Compound & Space group & Case & Method & Remark & Magnetic moment [Bohr magnetons per atom] \\
\hline
monoclinic Cs2MoO2F4 & No. 8 & - & DFT (r2SCAN) & - & 0.00 \\
tetragonal BaPtSe2 & No. 127 & - & DFT (r2SCAN) & - & 0.00 \\
monoclinic Se5O4 & No. 3 & - & optB86b-vdW & - & 0.00 \\
tetragonal LiRaCl3 & No. 127 & - & DFT (r2SCAN) & - & 0.00 \\
cubic Tl3NbS4 & No. 217 & - & DFT (r2SCAN) & - & 0.00 \\
LiVF3 & Fddd & - & r2SCAN+rVV10 & - & 0.00 \\
Na2MgC4 & I-42d & - & DFT (r2SCAN) & - & 0.00 \\
tetragonal MgCuGe & No. 129 & - & r2SCAN+rVV10 & - & 0.00 \\
hexagonal Zr5Ti & No. 189 & - & DFT (r2SCAN) & - & 0.00 \\
monoclinic Pb2FeO3Cl & No. 10 & - & PBE+U & - & 0.00 \\
triclinic Na5Fe4O8 & No. 1 & - & r2SCAN+rVV10 & - & 0.06 \\
hexagonal Y3BeB5 & No. 189 & - & DFT (PBE) & - & 0.00 \\
tetragonal Tl2Hg6Te7 & No. 102 & - & DFT (r2SCAN) & - & 0.00 \\
trigonal Ti2WC2N & No. 164 & - & DFT (r2SCAN) & - & 0.00 \\
tetragonal AgInSnSe4 & No. 82 & - & HSE06+D3 & - & 0.00 \\
orthorhombic RbAlSiS4 & No. 23 & - & DFT (PBEsol) & - & 0.00 \\
orthorhombic perovskite cesium europium tribromide & No. 62 & - & DFT (r2SCAN) & - & 1.40 \\
NaBa2H5 & I4mm & - & DFT (r2SCAN) & - & 0.00 \\
beta-NiZn & Pm-3m & on the lattice of NiAl & DFT (r2SCAN) & - & 0.09 \\
tetragonal BaMgGe & No. 129 & - & DFT (PBE) & - & 0.00 \\
Rb2LiAlH6 & Fm-3m & - & rev-vdW-DF2 & - & 0.00 \\
LaEuRu4Al6 & P6/mmm & - & DFT (PBEsol) & - & 0.58 \\
tetragonal Lu5As3P & No. 129 & - & DFT (r2SCAN) & the magnetic order is undecided & 0.04 \\
trigonal Mo2Se3S & No. 156 & - & r2SCAN+rVV10 & - & 0.00 \\
orthorhombic LaGaO3 & Pnma & - & DFT (r2SCAN) & - & 0.00 \\
Ba2TiNbO6 & Fm-3m & - & DFT (r2SCAN) & - & 0.00 \\
TiNbO4(OH) & Pnma & - & DFT (r2SCAN) & - & 0.00 \\
orthorhombic La4AuO4I3 & No. 38 & - & rev-vdW-DF2 & - & 0.00 \\
triclinic GdY2ScO6 & No. 2 & - & DFT (PBE) & - & 0.00 \\
cubic ScVF6 & No. 225 & - & DFT (r2SCAN) & - & 0.00 \\
C2H2N3Cl & P21 & - & r2SCAN+D4 & - & 0.00 \\
orthorhombic HfTaCo2H6 & No. 38 & - & DFT (r2SCAN) & - & 0.00 \\